- C6H4CuN5 (space group P-1), conduction electrons: r2SCAN + spin-orbit coupling (remark: The electrons are so heavy that they may hop rather than move in bands, which the calculation assumes) maximum power factor per unit relaxation time (PF/τ) at 300 K 5.5 ×10¹⁰ W/(m K² s), maximum power factor per unit relaxation time (PF/τ) at 600 K 5.8 ×10¹⁰ W/(m K² s), maximum power factor per unit relaxation time (PF/τ) at 900 K 6.3 ×10¹⁰ W/(m K² s)
- Ca2ZnO3 (space group Immm), lattice parameters set to Sr2ZnO3 values: BEEF-vdW (remark: without LO-TO splitting) highest Γ-point phonon frequency 494 cm⁻¹
- Ba3GeO5 (space group R3m): r2SCAN meta-GGA hull distance 60 meV atom⁻¹, cohesive energy per atom 5.37 eV per atom, theoretical density 5.35 g cm⁻³; vs observed: Ba3GeO5 (tetragonal): density = 5.79 g/cm³
- BaPdIn5 (space group P4/mmm): r2SCAN meta-GGA CIELAB lightness 87, a* value 2, b* value 4, C* value in CIELAB color space 4
- AgPdTe4 (space group P2/m): r2SCAN+rVV10 real dielectric function ε1(633 nm) -19, Im(ε) at 633 nm 21
- CaCu4Sb2 (space group R-3m): r2SCAN meta-GGA number of electrons in occupied 3d states per Cu atom 9.8, occupied Cu 3d band centre relative to EF -3.22 eV, number of electrons in occupied 5s states per Sb atom 1.7, occupied Sb 5s band centre relative to EF -10.12 eV, number of electrons in occupied 5p states per Sb atom 4.4, occupied Sb 5p band centre relative to EF -3.50 eV
- Y3Cu7Zn2 (space group R-3m): r2SCAN meta-GGA plasma frequency ωp 3.99 eV, r.m.s. Fermi speed 4.23 ×10⁵ m/s, product of resistivity and mean free path 13.8 ×10⁻¹⁶ Ω m², minimum plasma frequency 3.65 eV, largest intraband plasma frequency 4.15 eV, resistivity–mean free path product along the best axis 12.2 ×10⁻¹⁶ Ω m²
- Li2USnSe4 (space group P2/m): HSE06 hybrid DFT theoretical minimum direct band gap 1.20 eV
- CaMn2As2 (space group P-3m1): MS-B86bl (remark: not the ground state) magnetic moment per atom 1.9 μ_B/atom
- Ag2CdSnTe4(110) surface (space group I-42m), outermost layer CdSnTe2, subsurface Ag2Te2, from the bulk band edges: r2SCAN+rVV10 surface ionization energy 5.2 eV
- SrBiO2Cl (space group Cmcm): AMSET without the carriers' screening of phonons (r2SCAN's bands fitted to HSE06's, with spin-orbit coupling) polar optical phonon (POP) fraction of intrinsic electron scattering at 900 K 98 %, best-to-worst-axis S²σ ratio at 900 K from AMSET, at the electron concentration that maximizes the best-axis S²σ 18.9, (S²σ)_max along the best-performing axis (n-type, T = 900 K, AMSET) 10.2 μW/(cm K²), electrical conductivity σ calculated with AMSET for 10¹⁹ cm⁻³ electron doping at 900 K 2 S/cm, electron mobility at n = 10¹⁹ cm⁻³ and 900 K (AMSET) 1 cm²/(V s)
- K2SrZnBi2 (space group Pmc21): r2SCAN+rVV10 theoretical band-gap energy 0.0 eV
- aluminum oxide (space group C2/m), at T = 300 K: r2SCAN meta-GGA lattice thermal conductivity (kL) 29 W m⁻¹ K⁻¹, isotopically pure lattice thermal conductivity 29 W m⁻¹ K⁻¹, lattice thermal conductivity at a crystallite size of 100 nm 14 W m⁻¹ K⁻¹, lattice contribution to the thermal diffusivity 10 mm²/s, volumetric specific heat at constant volume 2.86 MJ/(m³ K), anharmonic phonon linewidth as a percentage of phonon frequency (weighted by heat capacity) 0.67; vs observed: Al2O3 (sapphire, R-3c): thermal conductivity = 0.4 W/(cm K), or 40 W/(m K) (300 K)
- amorphous La62Si20Al18 oxide: HSE06 hybrid DFT (remark: a learned potential made the glass) theoretical electronic gap counting tail states 5.272 eV
- AgHg2GaS4 (space group I-42m), antisite gallium on the mercury sublattice: r2SCAN with HSE06 band edges E(0/+1) - E_VBM 1.18 eV, E_CBM - E(0/+1) 0.01 eV
- SrCaN (space group R3m): r2SCAN+rVV10 reflectance at a wavelength of 450 nm 24 %, reflectance at a wavelength of 550 nm 21 %, reflectance at a wavelength of 633 nm 21 %, reflectance at a wavelength of 650 nm 20 %
- C24H15F6O8AsS8 (space group P-1): HSE06+D3 theoretical band-gap energy 0.3 eV
- GaAl2P2Sb (space group Imm2), neutral aluminum vacancy (next to 4 P), vs. pure elements, 30 atoms/cell: GGA-PBEsol E_form 4.0 eV
- PdPtNi2 (space group P4/mmm): SCAN magnetic moment per atom 0.7 μ_B/atom
- MgCd4Te5 (space group I-4m2), (001) surface, ending in half a plane of Cd over Te, Cd, Te and Mg, from the bulk band edges: r2SCAN+rVV10 conduction band minimum below the vacuum level 3.9 eV
- Sc2Mn4Ni3C3 (space group C2/c): r2SCAN meta-GGA worst-axis resistivity scaling figure of merit ρ0 × λ 61.8 ×10⁻¹⁶ Ω m²
- Li2ZnSnS4 (space group I-4): r2SCAN+rVV10 theoretical density 3.22 g cm⁻³, energy above the convex hull of competing phases -4 meV atom⁻¹, cohesive energy per atom 3.62 eV per atom; vs observed: Li2ZnSnS4 (phase not stated): density = 3.173 g/cm³ (calculated from X-ray cell)
- Hg3Cd4Te6I2(201) surface (space group Cm): r2SCAN+rVV10 surface energy γ 0.3 J m-2
- Sr2PtGa (space group R3m): r2SCAN+rVV10 (remark: metallic, and in good metals electrons carry most of the heat) K/μ 3.53, longitudinal acoustic velocity 2.61 km/s, shear wave velocity 1.18 km/s, average elastic wave velocity vm 1.33 km/s, Debye temperature 123 K, minimum lattice thermal conductivity κ_min 0.27 W m⁻¹ K⁻¹
- sodium metaphosphate (space group P-1): HSE06 hybrid DFT theoretical band-gap energy 7.2 eV
- K2Yb2BiP (space group P4mm): r2SCAN+rVV10 hull distance 132 meV atom⁻¹, cohesive energy per atom 2.92 eV per atom, theoretical density 5.33 g cm⁻³, DFT+SOC formation energy -0.827 eV per atom
- RbClF(001) surface (space group I4/mmm), 9.2 Å thick film: vdW-DF-cx conduction band minimum below the vacuum level 2.9 eV
- TiMoN (space group P4/nmm): HSE06 hybrid DFT density of states within about 0.2 eV of the Fermi energy 0.381 states/eV per atom, polycrystalline shear modulus in the Voigt-Reuss-Hill approximation 151.1 GPa, aggregate Young's modulus Y (VRH) 383.5 GPa, C11 502.3 GPa, C12 89.08 GPa, C13 201.3 GPa
- Pd8BAs2 (space group C2/m): r2SCAN meta-GGA ε2 at 0.5 eV excluding the intraband (Drude) term 41, ε2 at 0.75 eV excluding the intraband (Drude) term 32, ε2 at 1 eV excluding the intraband (Drude) term 34, ε2 at 1.25 eV excluding the intraband (Drude) term 32, ε2 at 1.5 eV excluding the intraband (Drude) term 26, ε2 at 2 eV excluding the intraband (Drude) term 17
- Ca3La5Se8 (space group R-3m): r2SCAN+rVV10 volume-specific absorption cross-section σ_abs/V of a small sphere in H₂O (400–700 nm) 15 μm²/μm³, volume-specific absorption cross-section σ_abs/V of a small sphere in H₂O (700–1350 nm) 29 μm²/μm³
- TaNiB2 (space group Pnma), conduction electrons: HSE06 + spin-orbit coupling S at carrier concentration 1e+18 cm⁻³ and T = 600 K 8 μV K⁻¹, S at carrier concentration 1e+19 cm⁻³ and T = 600 K 8 μV K⁻¹, S at carrier concentration 1e+20 cm⁻³ and T = 600 K 8 μV K⁻¹, S at carrier concentration 1e+21 cm⁻³ and T = 600 K 5 μV K⁻¹
- film of tetragonal PbTiO3(100) on orthorhombic GeS(100): r2SCAN+rVV10 W_sep 0.47 J m-2, closest atomic contact across the interface 2.83 angstrom, dipole-induced potential shift at the interface 0.08 eV